La2ScHf [Pmm2]; PET-OMat-S (machine-learned potential); unit cell volume (4 atoms): 116.2 Å³
tetragonal Ti4NO [I4_1md]; r2SCAN meta-GGA; unit cell volume: 295.2 Å³; number of atoms in the cell: 24; volume per atom: 12.30 Å³
orthorhombic Al3CuRu2 [Cmmm]; r2SCAN meta-GGA; cell volume V (12 atoms): 157.1 Å³
rhombohedral ordered Bi2Te2.5S0.5 [R-3m]; HSE06+D3; unit cell volume (hexagonal axes): 926.7 Å³; number of atoms in the cell: 30
monoclinic Ta2YTiO8 [C2]; SevenNet-l3i5 (machine-learned potential); unit cell volume: 286.1 Å³; number of formula units Z: 2
cubic Cu2MgGd [Fm-3m]; r2SCAN meta-GGA; cell volume: 294.9 Å³; number of formula units Z: 4
rhombohedral Ga2NAs [R3m]; DFT-LDA; cell volume V (hexagonal axes, Z = 3): 199.8 Å³
cubic WS3 [Pm-3m]; GGA-PBE; unit cell volume (Z = 1): 102.8 Å³; volume per atom: 25.70 Å³
orthorhombic Sn2SbVO6 [Pmm2]; PET-OMat-S (machine-learned potential); cell volume V (10 atoms): 152.8 Å³
orthorhombic PdRb2F3I [Amm2]; SevenNet-l3i5 (machine-learned potential); unit cell volume: 348.3 Å³; number of formula units Z: 2
orthorhombic Ba3O2Te [Cmcm]; r2SCAN+rVV10; conventional cell volume (24 atoms): 749.5 Å³; volume per atom: 31.23 Å³
rhombohedral FeNaO2 [R-3m]; CHGNet 0.3.0 (machine-learned potential); conventional cell volume (hexagonal axes, 12 atoms): 131.9 Å³; volume per atom: 10.99 Å³
hcp Mo; MS2; volume of the conventional unit cell (2 atoms): 31.57 Å³
orthorhombic AlS [Pnnm]; MS0; unit-cell volume (8 atoms): 186.5 Å³
orthorhombic In2YN3 [Cmcm]; PET-MAD-S 1.6 (machine-learned potential); unit-cell volume (24 atoms): 372.9 Å³
rhombohedral SmNa2KI6 [R3]; r2SCAN+rVV10; unit-cell volume (hexagonal axes): 1227 Å³; number of formula units Z: 3
orthorhombic MnFeO3H [Pbcn]; r2SCAN+U+rVV10; cell volume: 464.2 Å³; number of formula units Z: 8
trigonal Y3Sb2Se [P-3m1]; SCAN; unit cell volume: 166.0 Å³; number of atoms in the cell: 6
zincblende ZnTe; TM; unit cell volume: 222.3 Å³; number of atoms in the cell: 8
CaCu5-type Co5La [P6/mmm]; CHGNet 0.3.0 (machine-learned potential); cell volume V: 87.02 Å³; number of formula units Z: 1
orthorhombic Ti2PbBaO6 [Amm2]; GGA-PBEsol; unit cell volume (20 atoms): 251.3 Å³
monoclinic NiPt3Ge2Si2 [Pm]; vdW-DF-cx; unit cell volume: 121.3 Å³; number of formula units Z: 1; volume per atom: 15.16 Å³
monoclinic Ga3Al2InPAs5 [Cm]; GGA-PBEsol; volume of the conventional unit cell: 556.6 Å³; number of atoms in the cell: 24
trigonal RhRu [P-3m1]; MACE-MPA-0 (machine-learned potential); volume of the conventional unit cell: 55.81 Å³; number of atoms in the cell: 4; volume per atom: 13.95 Å³